PbMg3(CO3)4 (space group R32)
functional: r2SCAN
E_above_hull: 13 meV atom⁻¹
cohesion energy: 5.64 eV/atom
mass density: 4.09 g/cc
formation energy with SOC: -2.002 eV/atom

Y6As2PTe3 (space group C2/m)
functional: r2SCAN+rVV10
density of states at the Fermi level with spin-orbit coupling: 0.35 per eV per atom

La5Ag4Zn (space group P4/mmm)
functional: r2SCAN
spectral width of the indefinite-permittivity range: 0.00 eV
mean interband ε″ (800–2500 nm): 28

CuNiMnO4 (space group Imma)
functional: HSE06
maximum absolute local magnetic moment on Mn (atomic-sphere integration): 2.71 μ_B
maximum absolute local magnetic moment on Ni (atomic-sphere integration): 1.66 μ_B
maximum absolute local magnetic moment on Cu (atomic-sphere integration): 0.70 μ_B

Y2CoOs3 (space group R-3m)
functional: r2SCAN
μ_0M_s: 0.13 T
spin polarization at EF: -32 %

ordered AgInSe1.5S0.5 (space group No. 5), substitutional Pr on the Ag site
functional: r2SCAN+rVV10 with HSE06 band edges
remark: further charges may be stable; 4f levels left out
(+1/+2) defect level above the top of the valence band: 1.11 eV
(+1/+2) defect level below the bottom of the conduction band: 0.05 eV
(0/+1) defect level above the top of the valence band: 1.15 eV
(0/+1) defect level below the bottom of the conduction band: 0.01 eV

rocksalt SrTe, Fe_Sr defect
functional: HSE06
(0/+1) defect level above the top of the valence band: 0.08 eV
(0/+1) defect level below the bottom of the conduction band: 2.36 eV
(-1/0) defect level above the top of the valence band: 1.93 eV
(-1/0) defect level below the bottom of the conduction band: 0.52 eV

AgCrHfS4 (space group P2/m)
functional: r2SCAN
nearest-neighbour bond length d(Cr–S): 2.46 Å
nearest-neighbour bond length d(Hf–S): 2.53 Å
nearest-neighbour bond length d(Ag–S): 2.66 Å